Simulation summary

crystal	symmetry	theory	result
Mg₂SSe₃Zn₂	P-42₁m	r²SCAN	unit-cell volume 376.2 Å³; number of formula units Z 2
Ta₃Tl	P4/mmm	HISS	cell volume 74.82 Å³; number of atoms in the cell 4
beta-HNi	-	r²SCAN	unit cell volume (Z = 4) 49.84 Å³
Rb2KCd2Cl7	I4/mmm	r²SCAN+rVV10	volume of the conventional unit cell (24 atoms) 699.1 Å³; volume per atom 29.13 Å³
Co₂GaTi₂	P4/mbm	r²SCAN	volume of the conventional unit cell 135.3 Å³; number of atoms in the cell 10
MoNTi	P4/nmm	optB88-vdW	unit cell volume 72.00 Å³; number of formula units Z 2; volume per atom 12.00 Å³
Ge₂S₃Se₃Sn₄	P2/m	MACE-MPA-0 (machine-learned potential)	unit cell volume 296.7 Å³; number of atoms in the cell 12; volume per atom 24.72 Å³
Cd₆S₅Te	R3	HSE06	cell volume V (hexagonal axes, Z = 3) 971.8 Å³; volume per atom 27.00 Å³
ClNSn₂	P-4m2	LDA	unit cell volume 83.36 Å³; number of atoms in the cell 4
Al₅CuNi₂Ti₂	P4/mbm	r²SCAN	volume of the unit cell 283.8 Å³; number of formula units Z 2
gamma′-Fe₄N	-	PBEsol	cell volume 50.00 Å³; number of formula units Z 1
FeMnO₃	Ibca	r²SCAN+U	unit-cell volume (Z = 16) 843.2 Å³
CsCl-type MnPd	-	PET-OMat-S (machine-learned potential)	unit cell volume 30.42 Å³; number of formula units Z 1; volume per atom 15.21 Å³
PdTiZr	P4/mmm	PBEsol	unit cell volume (6 atoms) 105.0 Å³; volume per atom 17.51 Å³
B₃NiW₃	Cmcm	r²SCAN	unit cell volume (Z = 4) 287.6 Å³; volume per atom 10.27 Å³
NiAl2	Fm-3m	EAM (force field)	unit cell volume (Z = 4) 203.5 Å³; volume per atom 16.96 Å³
BaBi₂O₉Ta₂	Cmc2₁	r²SCAN	volume of the conventional unit cell (56 atoms) 798.6 Å³
Se₅Ta₂	I4/mmm	PBE	cell volume (14 atoms) 559.6 Å³
Lu2RuAgC	P4/mmm	SevenNet-0 (machine-learned potential)	unit cell volume 91.42 Å³; number of atoms in the cell 5; volume per atom 18.28 Å³
LaB3O6	Cc	HSE06	unit cell volume (Z = 4) 347.2 Å³
HfMgZr	P4/nmm	r²SCAN	unit-cell volume (6 atoms) 135.5 Å³
Al₂Cu₂Ru	Cm	HSE06	conventional cell volume (Z = 2) 131.2 Å³; volume per atom 13.12 Å³
B₂KO₆Sb	Cc	HSE06	volume of the conventional unit cell 501.2 Å³; number of formula units Z 4
Na₂Te₅	C2/m	r²SCAN	volume of the conventional unit cell (14 atoms) 479.6 Å³